Sr2ZnP2 [Pmmn] | r²SCAN | m$_e$*: 0.32 mₑ
MgCN$_2$ [R-3m] | r²SCAN | m$_e$*: 0.94 mₑ
Ge$_2$Te$_3$I$_4$ [C2/m] | r²SCAN+D4 | m$_e$*: 0.38 mₑ
ordered GeS$_{0.5}$Te$_{0.5}$ [R3m] | mBJ | m$_e$*: 0.29 mₑ
wurtzite BAs | RPBE+D3 | m$_e$*: 0.31 mₑ
Li$_2$SiN$_2$ [I4/mmm], with the lattice vectors of Li$_2$CN$_2$ | GGA-PBE | m$_e$*: 0.42 mₑ
zinc-blende BP [F-43m] | GFN1-xTB (tight binding) | m$_e$*: 0.52 mₑ; vs expt.: electron mass 0.67 m_e (zincblende, 300 K)
GeSi$_2$ [I-4m2], +2% [001] uniaxial strain, lateral dimensions fixed | GLLB-SC | m$_e$*: 0.28 mₑ
Sr$_2$ZnN$_2$ [I4/mmm], (001) in-plane biaxial strain of +2.25% | GGA-PBEsol | m$_e$*: 0.32 mₑ
ordered Ga$_{0.5}$Al$_{0.5}$P [P-4m2], (110) in-plane biaxial strain of +2.4% | LDA | m$_e$*: 0.33 mₑ
alpha-AlH$_3$ | GLLB-SC | m$_e$*: 0.40 mₑ
zinc-blende CdS [F-43m] | GLLB-SC | m$_e$*: 0.17 mₑ; vs expt.: CdS (phase not stated): electron mass 0.2 m_e (isotropic)
B$_3$PS$_2$ [R3m] | r²SCAN | m$_e$*: 0.44 mₑ
chromatite (CaCrO$_4$) | GGA-PBE | m$_e$*: 1.40 mₑ
dolomite CaMgC2O6 [R-3], -3% biaxial strain in the (0001) plane, other dimensions held | GGA-PBEsol (remark: doubtful) | m$_e$*: 2.02 mₑ
CaMg$_2$Bi$_2$ [P-3m1] | r²SCAN (remark: doubtful) | m$_e$*: 0.30 mₑ
Cd$_4$BeZnSe$_2$Te$_4$ [P3m1] | GGA-PBEsol (remark: doubtful: the gap is so narrow that the bands may be inverted) | m$_e$*: 0.07 mₑ
PbO [R3m] | r²SCAN | m$_e$*: 0.27 mₑ
HfNI [Pmmn] | r²SCAN | m$_e$*: 0.46 mₑ
zinc-blende CdTe [F-43m], (110) in-plane biaxial strain of -1.5% | AM05+SOC | m$_e$*: 0.05 mₑ; vs expt.: unstrained CdTe (cubic, F-43m): electron mass 0.096 m_e
Rh2O3(II)-type In$_2$O$_3$, ε$_{biax}$ = -1.5% in the (100) plane, all other strains zero | GGA-PBE | m$_e$*: 0.14 mₑ; vs expt.: unstrained In2O3 (Ia-3): electron mass 0.3 m_e (density-of-states)
Y3GeN3O2 [Fmm2], -0.75% biaxial strain in the (001) plane | GGA-PBEsol | m$_e$*: 0.68 mₑ
zinc-blende ZnSe [F-43m], +2.25% biaxial strain in the (001) plane | PW91 | m$_e$*: 0.08 mₑ; vs expt.: unstrained ZnSe (F-43m): electron mass 0.16 m_e (298 K, density-of-states)
Al2BP3 [I-4m2], -1% uniaxial strain along [100] | GGA-PBEsol | m$_e$*: 0.32 mₑ
ordered Hf$_{0.5}$Ti$_{0.5}$O$_2$ [P2$_1$/m] | GLLB-SC (remark: doubtful) | m$_e$*: 3.33 mₑ
GaScN2 [R3m] | GGA-PBE | m$_e$*: 0.21 mₑ
ordered Mg$_{0.5}$Zn$_{0.5}$O [P4/mmm] | AM05 | m$_e$*: 0.23 mₑ
delafossite AgInO$_2$ [R-3m], ε$_{biax}$ = +1% in the (0001) plane, all other strains zero | SCAN | m$_e$*: 0.31 mₑ
TlCdBO$_3$ [P2$_1$3] | r²SCAN | m$_e$*: 2.19 mₑ
K$_3$OI [Pm-3m], external pressure of 6 GPa | GGA-PBEsol | m$_e$*: 0.31 mₑ
Se2S [C2] | r²SCAN | m$_e$*: 0.26 mₑ
alpha-SnO [P4/nmm] | r²SCAN | m$_e$*: 0.27 mₑ